| compound | symmetry | case | functional | remark | result |
|---|---|---|---|---|---|
| zinc blende boron phosphide | - | H interstitial | r2SCAN with HSE06 band edges | - | unpaired-spin count for q = +1 0.00; unpaired-spin count for q = 0 1; unpaired-spin count for q = -1 0.00 |
| PbSnGeTe3 | Cm | temperature: 600, bands: hse06, carriers: holes, doping: 19 | phonons at Γ and the response to a field (r2SCAN+rVV10) | - | total (electronic + ionic) dielectric constant passed to AMSET 135.6; effective energy of the polar optical phonons 16 meV |
| SrMnI4 (strontium manganese iodide) | C2/m | - | DFT-HSE06 | - | computed E_g 3.85 eV |
| Ta2GaC MAX phase | P63/mmc | +2.4% biaxial strain in the (0001) plane | DFT-PBEsol | - | mean atomic volume 14.3 A^3/atom |
| KMnSnCl5 | C2/c | - | r2SCAN+U+rVV10 | - | site-averaged Mn spin moment (incl. induced contributions) 5 μB |
| CsZn2HP2O8 | Cmce | - | DFT-r2SCAN | - | electric field gradient V_zz at Cs -3.33 ×10²¹ V/m²; EFG asymmetry parameter η at the Cs site 0.50; abs(C_Q) for Cs 0.276 MHz; position of the highest-frequency peak in the cesium NQR spectrum 0.058 MHz; electric field gradient V_zz at Zn -1.53 ×10²¹ V/m²; EFG asymmetry parameter η at the Zn site 0.36 |
| Rb3CuSe2 | R-3c | - | r2SCAN+rVV10 | - | linear pressure coefficient of E_g 123 meV/GPa; computed slope of E_g versus the natural logarithm of volume -2.28 eV; computed dE_g^dir/d ln V -2.28 eV; modulus of hydrostatic compression 18.5 GPa |
| Ca2ThH8 (calcium thorium hydride) | Immm | - | r2SCAN shifted to the HSE06 gap | - | refractive index n_a at 589 nm 2.52; b-axis refractive index at 589 nm 2.42; n_c(589 nm) 2.38 |
| tantalum mononitride (TaN) | I41md | - | r2SCAN + SOC | The undoped crystal's own electrons and holes change the coefficient by 10 μV/K or more up to 10¹⁸ per cm³ at 600 K and up to 10¹⁹ at 900 K, and the second set's often at heavier doping and lower temperature too. Those values hang on the gap, and on giving electrons and holes the same relaxation time. r2SCAN usually makes a gap too narrow. HSE06 gives these bands a gap of 0.75 eV | thermoelectric power of the undoped crystal at 300 K 384 μV K⁻¹; thermoelectric power of the undoped crystal at 600 K 178 μV K⁻¹; thermoelectric power of the undoped crystal at 900 K 106 μV K⁻¹ |
| NaRuH2Cl8 | C2/m | - | DFT-HSE06 | - | computed smallest direct band-gap energy E_g,dir 1.73 eV |
| KBaYMoO6 | F-43m | - | DFT-r2SCAN | - | B_0 144 GPa |
| Bi3SeS3 | P21/m | - | r2SCAN+rVV10 | - | mean atomic volume 28.1 A^3/atom |
| intermetallic CaMg4Au | Pmma | - | DFT-r2SCAN | - | Mg–Au nearest-neighbor distance 2.69 Å; Ca–Au nearest-neighbor distance 3.03 Å |
| WPd6Zn | P4/mmm | - | DFT-r2SCAN | - | R(450 nm) 66 %; R(550 nm) 64 %; R(633 nm) 62 %; R(650 nm) 62 % |
| silver(I) nitrate (AgNO3) | R3c | neutral O monovacancy, O-rich conditions | DFT-r2SCAN | - | energy of formation with atoms fixed at their unrelaxed positions 1.46 eV; change in total magnetization 0.0 μB |
| L10 CoPt | P4/mmm | +2% uniaxial strain along [001] | MEAM (force field) | - | softest optical mode frequency at q = 0 (negative if unstable) 170.7 cm⁻¹ |
| Ta2Cr3B4 | P21/c | - | DFT-r2SCAN | - | net spin moment 0.00 Bohr magnetons per atom |
| intermetallic Mg3Cu8Ag | P3m1 | - | DFT-r2SCAN | - | mean atomic volume 13.8 A^3/atom |
| Eu2Li2Te2HF | P-4m2 | (1,1) superlattice | SevenNet-0 (machine-learned potential) | - | formation enthalpy -1.67 eV per atom |
| CsZnScTe3 | Cmcm | - | r2SCAN+rVV10 | - | electron effective mass along a 0.32 m0; electron effective mass along [001] 1.9 m0; effective mass of electrons along the crystallographic b axis 16 m0 |
| intermetallic Ni2Pt3Zn | P4/mmm | - | DFT-r2SCAN | - | site-projected magnetic moment of Ni 0.98 μB |
| Na2MgZrS4 | P2/m | - | SevenNet-l3i5 (machine-learned potential) | - | shear modulus (VRH average) 25.60 GPa; Hill-averaged Young's modulus 65.55 GPa; isotropic Poisson ratio (VRH) 0.281; v_L (polycrystal) 5.354 km s⁻¹; polycrystalline shear wave velocity 2.957 km s⁻¹; Debye temperature from elastic constants 358.2 K |
| intermetallic Y2Ni3CuGa4 | P-4m2 | - | DFT-r2SCAN | - | width of the hyperbolic frequency range 0.00 eV; interband ε_2 averaged over 800–2500 nm 32 |
| MgSnVCl6 (magnesium tin vanadium chloride) | P-31c | - | r2SCAN+U | - | electron mass m* in the basal (ab) plane 1.6 m0; electron effective mass along [001] 0.97 m0 |
| Sr2TiO3F2 | P4/nmm | temp. 300 K | DFT-r2SCAN | - | median heat-carrier speed in the most thermally conductive direction 2.3 km s⁻¹; median lifetime of heat-carrying phonons along the direction of highest thermal conductivity 1.7 ps |
| NdMoO4Br | P-1 | N replacing O, on the 2i (0.19, 0.43, 0.7) site | r2SCAN with HSE06 band edges | further charges may be stable | full width at half maximum of the emission band at 300 K for electron capture at charge 0 0.56 eV |
| NiRuAs4 | P2/m | - | DFT-r2SCAN | - | Ni 3d orbital occupancy per atom 8.7; barycentre of the filled part of the Ni 3d band referenced to the Fermi energy -2.95 eV; Ru 4d orbital occupancy per atom 7.3; barycentre of the filled part of the Ru 4d band referenced to the Fermi energy -2.94 eV; As 4s orbital occupancy per atom 1.7; barycentre of the filled part of the As 4s band referenced to the Fermi energy -11.48 eV |
| Sc4ZrN5 (scandium zirconium nitride) | I4/m | (001) slab | DFT-r2SCAN | - | vacuum work function 2.35 eV |
| ZrPt2Zn2 | P21/m | - | DFT-r2SCAN | - | computed E_g^SOC 0.00 eV |
| Sn3PbGe4Si4 | P1 | - | MACE-MPA-0 (machine-learned potential) | - | B_0 55 GPa |
| PtAgF6 (platinum silver fluoride) | P-31c | neutral Pt monovacancy, periodic cell with 48 atoms | DFT-r2SCAN | - | density of states within about 0.4 eV of the Fermi energy 0.434 states/eV per atom |
| intermetallic CaIn5Al | P4/mmm | - | DFT-r2SCAN | - | electric field gradient V_zz at Ca 0.01 ×10²¹ V/m²; electric field gradient V_zz at Al 0.06 ×10²¹ V/m²; EFG asymmetry parameter η at the Al site 0.00; abs(C_Q) for Al 0.202 MHz; position of the highest-frequency peak in the aluminum NQR spectrum 0.060 MHz |